Calculated properties

Within r2SCAN+U, Ca5Cr3O12Cl [P63] is found to have a vibrational free energy (50 K) of 64 meV/atom, a vibrational free energy (100 K) of 62 meV/atom, a vibrational free energy (200 K) of 51 meV/atom, a vibrational free energy (298 K) of 32 meV/atom, a vibrational free energy (600 K) of -62 meV/atom and a vibrational free energy (1000 K) of -242 meV/atom.
Within DFT-r2SCAN, ZnInON [Pmc21] is found to have a vibrational free energy (50 K) of 58 meV/atom, a vibrational free energy (100 K) of 56 meV/atom, a vibrational free energy (200 K) of 44 meV/atom, a vibrational free energy (298 K) of 24 meV/atom, a vibrational free energy (600 K) of -75 meV/atom and a vibrational free energy (1000 K) of -263 meV/atom.
ordered AgI0.75Br0.25 [I-42m] was studied in r2SCAN+rVV10, where its vibrational free energy (50 K) equals 10 meV/atom, its vibrational free energy (100 K) equals -3 meV/atom, its vibrational free energy (200 K) equals -44 meV/atom, its vibrational free energy (298 K) equals -97 meV/atom, its vibrational free energy (600 K) equals -304 meV/atom and its vibrational free energy (1000 K) equals -640 meV/atom.
Within DFT-r2SCAN, PZT 20/80 (Pb5ZrTi4O15) [Cmm2] is found to have a vibrational free energy (50 K) of 56 meV/atom, a vibrational free energy (100 K) of 53 meV/atom, a vibrational free energy (200 K) of 39 meV/atom, a vibrational free energy (298 K) of 17 meV/atom, a vibrational free energy (600 K) of -88 meV/atom and a vibrational free energy (1000 K) of -283 meV/atom.
Within DFT-r2SCAN, Ca3BCNCl2 [Pnma] is found to have a vibrational free energy (50 K) of 62 meV/atom, a vibrational free energy (100 K) of 60 meV/atom, a vibrational free energy (200 K) of 48 meV/atom, a vibrational free energy (298 K) of 28 meV/atom, a vibrational free energy (600 K) of -73 meV/atom and a vibrational free energy (1000 K) of -262 meV/atom.
Within r2SCAN+rVV10, BiI2Br [C2/m] is found to have a vibrational free energy (50 K) of 11 meV/atom, a vibrational free energy (100 K) of 0.0 meV/atom, a vibrational free energy (200 K) of -38 meV/atom, a vibrational free energy (298 K) of -89 meV/atom, a vibrational free energy (600 K) of -287 meV/atom and a vibrational free energy (1000 K) of -611 meV/atom.
Within r2SCAN+U, manganese selenate (MnSeO4) [Cmcm] is found to have a vibrational free energy (50 K) of 71 meV/atom, a vibrational free energy (100 K) of 69 meV/atom, a vibrational free energy (200 K) of 58 meV/atom, a vibrational free energy (298 K) of 41 meV/atom, a vibrational free energy (600 K) of -49 meV/atom and a vibrational free energy (1000 K) of -222 meV/atom.
LiMg2ReN4 [Pmn21] was studied in DFT-r2SCAN, where its vibrational free energy (50 K) equals 79 meV/atom, its vibrational free energy (100 K) equals 78 meV/atom, its vibrational free energy (200 K) equals 71 meV/atom, its vibrational free energy (298 K) equals 58 meV/atom, its vibrational free energy (600 K) equals -17 meV/atom and its vibrational free energy (1000 K) equals -169 meV/atom.